Simulation summary

Compound, Symmetry, Theory, Result
VTaHf5C3, "P3m1, No. 156", vdW-DF2, unit cell volume 169.1 Å³; number of atoms in the cell 10
Cd3SSeTe, "Cc, No. 9", Stillinger-Weber (force field), volume of the conventional unit cell 686.6 Å³; number of atoms in the cell 24
RbLiInF5, C2/c, DFT-r2SCAN, unit-cell volume (Z = 4) 525.1 Å³
Au2Pd2Hf, "C2/m, No. 12", DFT-r2SCAN, unit cell volume (20 atoms) 334.8 Å³; volume per atom 16.74 Å³
Zn2Zr3O, "P4132, No. 213", revTPSS, unit-cell volume 380.6 Å³; number of formula units Z 4
TeSMo2O12, I4mm, PET-OMAD-S (machine-learned potential), volume of the unit cell (32 atoms) 476.5 Å³; volume per atom 14.89 Å³
SiPS, Cmm2, r²SCAN+rVV10, cell volume V 258.8 Å³; number of atoms in the cell 12
W2S3Se, P3m1, GFN1-xTB (tight binding), unit cell volume (6 atoms) 104.6 Å³